Simulation summary

compound	theory	result
orthorhombic Sr₂Si (001)/trigonal Sm₂O₂S (011̄1) stack	r2SCAN+rVV10	work of separation (WoS) 0.64 J m⁻²; minimum distance across the interface d_min 2.38 Å; interface dipole -0.58 eV
cubic V (110)/hexagonal MnBi (101̄0) stack	r2SCAN+rVV10	work of separation (WoS) 2.98 J m⁻²; minimum distance across the interface d_min 2.64 Å; contact potential difference Φ(V) − Φ(MnBi) 0.482 eV
tetragonal CdZnTe₂ (100) [zincblende (110)]/orthorhombic LaYO₃ (001) stack	r2SCAN+rVV10	work of separation (WoS) 1.17 J m⁻²; minimum distance across the interface d_min 1.94 Å
orthorhombic RuAs₂ (010)/trigonal La₂O₃ (0001) stack	r2SCAN+rVV10	work of separation (WoS) 0.56 J m⁻²; minimum distance across the interface d_min 1.79 Å; interface dipole 1.50 eV